Computed values

r2SCAN+D3(BJ) gives trigonal Ta2TiS2Se4 (space group P3m1) a density of states N(E) averaged over approximately E_F ± 0.2 eV of 0.693 states/eV per atom.
TM predicts that Ta4AuC2As (space group P-6m2) (+0.8% biaxial strain in the (0001) plane) has a density of states N(E) averaged over approximately E_F ± 0.2 eV of 0.361 states/eV per atom, an E_strain of 1.372 meV atom⁻¹ and a ⟨σ_∥⟩ (tension positive) of 2.482 GPa.
rev-vdW-DF2 gives orthorhombic RhV (space group Cmmm) a density of states N(E) averaged over approximately E_F ± 0.2 eV of 0.762 states/eV per atom and a ⟨v_F⟩ of 2.755 10⁵ m/s.
rev-vdW-DF2 predicts that L10 CuAu (space group P4/mmm) (-1.5% biaxial strain in the (100) plane) has a density of states N(E) averaged over approximately E_F ± 0.2 eV of 0.299 states/eV per atom, a ⟨v_F⟩ of 11.19 10⁵ m/s, an E_strain of 3.319 meV atom⁻¹ and a ⟨σ_∥⟩ (tension positive) of -1.780 GPa.
HSEsol predicts that a monoclinic Al6Ti(100) slab (space group C2/m) (9.5 Å film) has a density of states N(E) averaged over approximately E_F ± 0.2 eV of 0.430 states/eV per atom.
DFT-PBEsol predicts that tetragonal Ga3ZnNi4La2 (space group P-4m2) (-2.4% uniaxial strain along [110]) has a density of states N(E) averaged over approximately E_F ± 0.2 eV of 0.772 states/eV per atom and an applied uniaxial stress (σ > 0 for tension) of -0.214 GPa.
SG4 predicts that hexagonal Sn2InNi3 (space group P6/mmm) (+1.5% biaxial strain in the (0001) plane) has a density of states N(E) averaged over approximately E_F ± 0.2 eV of 0.367 states/eV per atom, an E_strain of 5.828 meV atom⁻¹ and a ⟨σ_∥⟩ (tension positive) of 3.630 GPa.
HSE12s gives tetragonal Al2Cu2NiRhHf2 (space group P-4m2) a density of states N(E) averaged over approximately E_F ± 0.2 eV of 0.431 states/eV per atom.
DFT-HSE06 gives MnFe2Pd3 (space group P4/mmm) (on the lattice of MnFe2Co3) a density of states N(E) averaged over approximately E_F ± 0.2 eV of 0.414 states/eV per atom, a spin polarization P close to the Fermi level of -54.79 % and a largest local magnetic moment (spin contribution) of 4.193 μ_B.
r2SCAN+SOC predicts that hexagonal AlAuZr (space group P6_3mc) has a density of states N(E) averaged over approximately E_F ± 0.2 eV of 0.266 states/eV per atom.
WC predicts that AgCu2Zn3 (space group P4/mmm) has a density of states N(E) averaged over approximately E_F ± 0.2 eV of 0.233 states/eV per atom.
DFT-PBEsol gives orthorhombic IrGe (space group Pnma) (on the lattice of IrSi) a density of states N(E) averaged over approximately E_F ± 0.2 eV of 0.441 states/eV per atom.
DFT-PBEsol gives orthorhombic CuMg (space group Cmcm) (on the lattice of MgZn) a density of states N(E) averaged over approximately E_F ± 0.2 eV of 0.360 states/eV per atom, a ⟨v_F⟩ of 9.234 10⁵ m/s, a free-carrier plasma energy averaged over all directions of 7.512 eV and a (ρλ)_avg over directions of 9.142 10⁻¹⁶ Ω m².
DFT-PBEsol predicts that a tetragonal Cu8Fe(110) slab (space group I4/mmm) (10.7 Å film) (remark: not the ground state) has a density of states N(E) averaged over approximately E_F ± 0.2 eV of 0.655 states/eV per atom, a spin polarization P close to the Fermi level of -50.50 % and a largest local magnetic moment (spin contribution) of 2.691 μ_B.
WC predicts that tetragonal Cu2La4O (space group I4/mmm) has a density of states N(E) averaged over approximately E_F ± 0.2 eV of 0.833 states/eV per atom.
WC gives a (001)-oriented film of W8Ta2Ti (about 14 Å thick (on the ordered crystal's own axes), with Nb for the outermost W) a density of states N(E) averaged over approximately E_F ± 0.2 eV of 0.749 states/eV per atom.
DFT (LDA) gives monoclinic Pb2Ir (space group C2/m) a density of states N(E) averaged over approximately E_F ± 0.2 eV of 0.538 states/eV per atom.
DFT-HSE06 predicts that cubic RhRuMnHf (space group F-43m) has a density of states N(E) averaged over approximately E_F ± 0.2 eV of 0.474 states/eV per atom, a spin polarization P close to the Fermi level of 39.84 % and a largest local magnetic moment (spin contribution) of 4.274 μ_B.
DFT-HSE06 predicts that tetragonal ZnGa3Ir4 (space group P4/mmm) has a density of states N(E) averaged over approximately E_F ± 0.2 eV of 0.129 states/eV per atom.
N12-SX gives a sheet of HfBiTe (two layers, parallel, Te over Hf) a density of states N(E) averaged over approximately E_F ± 0.2 eV of 0.356 states/eV per atom.
DFT-r2SCAN gives CoPt3Fe4 (space group C2/m) a density of states N(E) averaged over approximately E_F ± 0.2 eV of 0.835 states/eV per atom, a spin polarization P close to the Fermi level of -61.94 % and a largest local magnetic moment (spin contribution) of 3.143 μ_B.
DFT-PBEsol gives tetragonal TiRu4Mo3 (space group I4/mmm) a density of states N(E) averaged over approximately E_F ± 0.2 eV of 1.071 states/eV per atom.
MS2 gives tetragonal FeZrBC (space group P4/nmm) (remark: not the ground state) a density of states N(E) averaged over approximately E_F ± 0.2 eV of 0.297 states/eV per atom, a spin polarization P close to the Fermi level of -30.76 % and a largest local magnetic moment (spin contribution) of 1.521 μ_B.
DFT-HSE06 gives a hexagonal Cu2Hf(10-11) slab (space group P6/mmm) (20.1 Å film) a density of states N(E) averaged over approximately E_F ± 0.2 eV of 0.445 states/eV per atom.